Calculated properties

At the r2SCAN level, Pd2CoGa (I4/mmm) shows a unit cell volume of 110.0 Å³ and a number of atoms in the cell of 8.

At the PET-OMat-S (machine-learned potential) level, hexagonal sodium antimonide shows a unit cell volume (Z = 2) of 239.3 Å³.

According to PBEsol, Ca$_2$Zn$_3$Se$_4$Te (No. 160) has a unit cell volume (hexagonal axes, Z = 3) of 827.4 Å³.

According to PBE, Cu$_2$Be (No. 140) has a unit cell volume (Z = 4) of 126.6 Å³.

At the HSE06 level, TiPt2CoGe2 (P-6m2) (remark: doubtful) shows a unit cell volume of 89.23 Å³ and a number of formula units Z of 1.

According to TM, Ti$_2$PtSi$_2$ (No. 71) has a unit cell volume (10 atoms) of 147.8 Å³.

According to r²SCAN+D3(BJ), Hf$_2$SSe$_2$Te (No. 156) has a unit cell volume of 156.4 Å³, a number of formula units Z of 1 and a volume per atom of 26.07 Å³.

At the SevenNet-0 (machine-learned potential) level, Ti$_9$In$_2$GaN$_3$ (No. 164) shows a unit cell volume (15 atoms) of 218.0 Å³ and a volume per atom of 14.53 Å³.